Computed values

Formula	Symmetry	Method	Remark	Result
BaCo2Ga9	P6/mmm	r²SCAN	-	total spin moment 0.00 μB per formula unit
Ba4Zn3Ga5	No. 187	r²SCAN	the magnetic order is undecided	total spin moment 0.1 μB per formula unit
KBiO2	No. 15	r²SCAN+rVV10	-	total magnetic moment 0.00 μB/formula unit
Y2AlSi	No. 11	GGA-PBEsol	-	magnetic moment 0.00 μB per formula unit
LaMn2O4	C2/c	r²SCAN	-	net magnetic moment 0.00 μB per formula unit
uranium dodecaboride (UB12)	No. 225	r²SCAN	-	magnetic moment per formula unit 0.00 μB
Sr3Th6Sn2Bi3Sb4	P31m	r²SCAN+rVV10	-	net magnetic moment 0.00 μB per formula unit
Fr2MoAgCl6	No. 225	r²SCAN	other calculations of this phase find no net moment	magnetic moment 3.0 μB per formula unit
LiSrCuCl6	No. 149	r²SCAN	another spin order may be lower	magnetic moment per formula unit 2.00 μB
Li5Fe3Co2RuAs6	No. 25	r²SCAN	-	net moment 0.00 μB/formula unit
Ac3CBi	Pnma	r²SCAN	-	magnetic moment per formula unit 0.00 μB
LiSr3VO6	No. 167	PBE+U	-	magnetic moment 0.00 μB/formula unit
Cs5Nb2S4Cl9	Immm	r²SCAN+rVV10	-	net magnetic moment 0.00 μB per formula unit
SrBiO2Cl	Cmcm	r²SCAN+rVV10	-	total spin moment per formula unit 0.00 μB
CuNiNbO4	No. 91	r²SCAN	another spin order may be lower	total spin moment 1.99 μB/formula unit
HfP2S6	R3	vdW-DF3-opt2	-	magnetic moment 0.00 μB per formula unit